First-principles data

crystal & symmetry & method & result \\
\hline
WTeMo2O12 & P4 & PET-OMat-S (machine-learned potential) & unit-cell volume 219.2 Å³; number of atoms in the cell 16 \\
tetragonal ordered Ta$_{0.25}$Nb$_{0.75}$Sn$_{2}$ & P422 & PET-OMat-S (machine-learned potential) & cell volume V (12 atoms) 274.6 Å³; volume per atom 22.88 Å³ \\
cubic ordered Ta$_{0.5}$Nb$_{0.5}$W & F-43m & PBEsol & unit cell volume 263.2 Å³; number of atoms in the cell 16 \\
Be3SiPS2Cl3 & Fmm2 & r2SCAN+rVV10 & cell volume V 2914 Å³; number of formula units Z 16; volume per atom 18.21 Å³ \\
orthorhombic Pd$_{2}$NiF$_{6}$ & Pbcn & r2SCAN+U & volume of the unit cell 460.4 Å³; number of atoms in the cell 36 \\
orthorhombic Al$_{3}$Ga$_{2}$P$_{3}$Sb$_{2}$ & Imm2 & r2SCAN & conventional cell volume (20 atoms) 472.4 Å³; volume per atom 23.62 Å³ \\
orthorhombic PbGeS$_{3}$ & Pnma & r2SCAN & unit cell volume (20 atoms) 441.8 Å³; volume per atom 22.09 Å³ \\
tetragonal MgK$_{2}$H$_{2}$F$_{2}$ & I4/mmm & PBE+D3(BJ) & unit cell volume (14 atoms) 220.4 Å³ \\
monoclinic La$_{6}$SiC$_{2}$I$_{6}$ & C2/m & r2SCAN+D3(BJ) & unit cell volume (30 atoms) 1002 Å³ \\
tetragonal aluminum phosphide & P4$_{2}$/mnm & r2SCAN & conventional cell volume 172.0 Å³; number of atoms in the cell 8; volume per atom 21.50 Å³ \\
Li3La8CuNb4O24 & P-1 & r2SCAN & cell volume V (40 atoms) 521.2 Å³ \\
bct indium & - & PBEsol & volume of the unit cell (2 atoms) 51.23 Å³ \\